Computed values

With r2SCAN, we obtain for an atomically thin sheet of Mo1 Re1 S3 Se1 in P2/m (4 layers) an electronic DOS in a window of about ±0.2 eV centered on the Fermi energy of 0.487 states/eV per atom.
With HSE06, we obtain for Heusler TaCo2Al (-0.75% uniaxial strain along [110]) a volume of 13.0 A^3/atom.
Calculations on La2 Ni3 Rh1 Sn4 in P-4m2 with r2SCAN yield a magnetization of 0.046 T and a DOS spin polarization at E_F of 1 %.
With AMSET (r2SCAN's bands fitted to HSE06's, with spin-orbit coupling), we obtain for B2 O3 in Pbcn (temperature: 300, bands: hse06, carriers: electrons, doping: 19) a μ_e (AMSET, 300 K, second-best axis) of 519 cm²/Vs, a ratio of POP to total scattering rate for electrons in the pristine crystal at T = 300 K of 49 %, an intrinsic electron–polar-phonon scattering rate at 300 K of 3.0 per ps and a σ (AMSET, n_e = 10¹⁹ cm⁻³, T = 300 K) of 128 S/cm.
With r2SCAN with HSE06 band edges, we obtain for interstitial N (N_i) in N2 O3 Zr3 in Cmcm (in the growth that favours it most) (remark: further charges may be stable) a midgap formation energy of 3.29 eV.
With r2SCAN shifted to the HSE06 gap, we obtain for Lu2 O4 in C2/m a n(0) of 1.93, a high-frequency relative permittivity of 3.74, a real refractive index (589 nm) of 1.96, a static electronic birefringence of 0.147, an optical birefringence at 589 nm of 0.156 and an Abbe's number of 55.
Calculations on ZrVB3 in Cmcm with r2SCAN yield an unscreened free-carrier plasma energy ħω_p of 3.30 eV, a minimum principal-axis bare plasma energy ħω_p,min of 3.10 eV, a ħω of the lowest plasmon of 22.12 eV, a solar absorptance of an opaque sample of 44 %, a light transmittance τ_v of a 10 nm layer of 24 % and a spectral width of the indefinite-permittivity range of 0.00 eV.
Calculations on As1 S1 Th1 in P4/nmm with r2SCAN+rVV10 yield a shear modulus of elasticity of 55 GPa and a Young's modulus of 142 GPa.